r2SCAN+U+rVV10 run on MoF4 (space group P42/mnm) finished: mean-field estimate of the ordering temperature = 132 K, Curie-Weiss temperature θ_CW = -135 K, magnon bandwidth = 34 meV, maximum magnon velocity = 20 km s⁻¹, minimum spin-wave velocity = 0.83 km s⁻¹
r²SCAN run on α-lead(II) orthovanadate finished: frequency-pressure slope of the highest phonon mode = 5.5 cm-1/GPa, mode Grüneisen parameter γ of the highest optical phonon = 0.24, minimum mode Grüneisen parameter γ_min (ω ≥ 50 cm-1) = -0.5, bulk modulus (K) = 36 GPa
HSE06 run on InAl3P3As (space group Pmm2), at 1.5 GPa finished: computed minimum direct energy gap = 2.266 eV
r²SCAN run on MnRhCuGa (space group F-43m) finished: Im ε_inter at ħω = 3 eV = 15, Im ε_inter at ħω = 5 eV = 8.6
r2SCAN+rVV10 run on Sr2SnBiAs (space group P21/m) finished: computed bandgap energy = 0.28 eV
r²SCAN run on Sr6CdHf(BO3)6 (space group R-3) finished: elastic constant C15 = 10.9 GPa
r²SCAN run on LaAuPd2 (space group R3m) (remark: without LO-TO splitting) finished: highest Γ-point phonon frequency = 189 cm^-1
r2SCAN with HSE06 band edges run on La4SiO8 (space group Pnma), interstitial lanthanum, in the growth environment that most promotes this defect (remark: further charges may be stable) finished: defect formation energy at the valence band maximum (q = +4) = -5.95 eV, defect formation energy at the valence band maximum (q = +3) = -5.67 eV, defect formation energy at the valence band maximum (q = +2) = -1.76 eV
r²SCAN run on BaZn2V2O8 (space group R-3) finished: effective mass of electrons in the (001) plane = 6.5 m₀, electron m* (∥ c) = 11 m₀
r2SCAN+U run on Co2FeF6 (space group P42/mnm) finished: mean Bader atomic volume of cobalt = 9.3 Å3, mean Bader atomic volume of iron = 9.7 Å3, mean Bader atomic volume of fluorine = 13.1 Å3
r2SCAN+rVV10 run on rhombohedral TeO3 (12-32) on a TiO2 (110) [P42/mnm] substrate finished: work of separation = 0.390 J/m^2, shortest interatomic distance across the interface = 1.86 angstrom, interface dipole potential = 1.77 eV
r2SCAN+rVV10 run on FrTl3Cl8 (space group P-3m1) finished: energy above the hull (EAH) = 108 meV atom⁻¹, density = 3.59 g cm⁻³, formation energy with SOC = -1.129 eV per atom